DFT results

When rhombohedral Li4DyTm3S8 (R-3m) is calculated with r²SCAN, the hole mass (in the ab plane) is 2.1 m_e and the hole mass (along c) is 0.46 m_e.

When monoclinic CsCaCuH4 (P21/m) is calculated with r²SCAN, the hole mass (normal to the ab plane) is 1.1 m_e, the hole mass (along a) is 3.4 m_e and the hole mass (along b) is 4.4 m_e.

When CsTlRuO4 (I-4) is calculated with r2SCAN+rVV10, the hole mass (in the ab plane) is 8.6 m_e and the hole mass (along c) is 37 m_e.

When Ca2BiF (P4/nmm) is calculated with r²SCAN, the hole mass (in the ab plane) is 0.27 m_e and the hole mass (along c) is 1.2 m_e.

When trigonal Pu2O2S (P-3m1) is calculated with r²SCAN, the hole mass (in the ab plane) is 5.9 m_e and the hole mass (along c) is 1.7 m_e.

We ran r2SCAN+rVV10 on orthorhombic RbInBr2 (Pmmn) and found that its hole mass (along b) is 0.33 m_e, its hole mass (along a) is 5.5 m_e and its hole mass (along c) is 9.5 m_e.

When Na3InV2O8 (C2/m) is calculated with r²SCAN, the hole mass (along b) is 1.7 m_e, the hole mass (at 9° from [101]) is 2.1 m_e and the hole mass (at 5° from [10−1]) is 16 m_e.

We ran r2SCAN+rVV10 on orthorhombic CH3Br (Cmc21) and found that its hole mass (along b) is 2.4 m_e, its hole mass (along c) is 3.0 m_e and its hole mass (along a) is 8.4 m_e.

We ran r2SCAN+rVV10 on tetragonal C10H4Cl8N2Zn (P42nm) and found that its hole mass (in the ab plane) is 46 m_e and its hole mass (along c) is 7.5 m_e.

We ran r²SCAN on monoclinic NaVF6 (C2/m) and found that its hole mass (along b) is 6.5 m_e and its hole mass (along c) is 7.0 m_e.

When orthorhombic SbP5O14 (Pnma) is calculated with r²SCAN, the hole mass (along b) is 4.2 m_e, the hole mass (along a) is 11 m_e and the hole mass (along c) is 13 m_e.

We ran r2SCAN+U on monoclinic Na3ScMo2O6 (C2/m) and found that its hole mass (at 11° from a) is 2.6 m_e, its hole mass (along b) is 3.6 m_e and its hole mass (at 11° from the normal to the ab plane) is 5.0 m_e.

We ran r2SCAN+rVV10 on trigonal CsSrSbBr6 (P312) and found that its hole mass (in the ab plane) is 17 m_e and its hole mass (along c) is 13 m_e.

When orthorhombic K3HCl2 (Immm) is calculated with r2SCAN+rVV10, the hole mass (along a) is 3.0 m_e and the hole mass (along b) is 3.6 m_e.

When monoclinic Ag3Mg2RuO6 (C2/m) is calculated with r²SCAN, the hole mass (at 11° from c) is 1.0 m_e, the hole mass (along b) is 2.4 m_e and the hole mass (at 11° from the normal to the bc plane) is 12 m_e.

When orthorhombic Tl2ErF5 (Immm) is calculated with r²SCAN, the hole mass (along c) is 1.1 m_e, the hole mass (along a) is 2.5 m_e and the hole mass (along b) is 5.8 m_e.

We ran r²SCAN on hexagonal KGe3TaO9 (P-6c2) and found that its hole mass (in the ab plane) is 12 m_e and its hole mass (along c) is 1.5 m_e.

We ran r2SCAN+U on triclinic Cs2TlV3F12 (P-1) and found that its hole mass (at 8° from b) is 11 m_e and its hole mass (at 25° from [1−10]) is 20 m_e.

We ran r²SCAN on tetragonal Na4OIBr (I4mm) and found that its hole mass (in the ab plane) is 4.4 m_e.

When orthorhombic CsCdNpTe3 (Cmcm) is calculated with r2SCAN+rVV10, the hole mass (along a) is 0.27 m_e, the hole mass (along c) is 3.2 m_e and the hole mass (along b) is 5.2 m_e.

When rhombohedral LiBi(BO3)2 (R-3) is calculated with r²SCAN, the hole mass (in the ab plane) is 2.1 m_e and the hole mass (along c) is 16 m_e.

We ran r2SCAN+U+rVV10 on monoclinic YCrBr6 (C2) and found that its hole mass (at 2° from [101]) is 1.1 m_e, its hole mass (along b) is 4.3 m_e and its hole mass (along [10−1]) is 24 m_e.

We ran r2SCAN+U on tetragonal Sr4Ti3VO12 (I4/mmm) and found that its hole mass (along c) is 2.2 m_e.

We ran r2SCAN+rVV10 on C2H8Br3CdN (P21/c) and found that its hole mass (along b) is 2.9 m_e, its hole mass (at 5° from c) is 4.4 m_e and its hole mass (at 5° from the normal to the bc plane) is 27 m_e.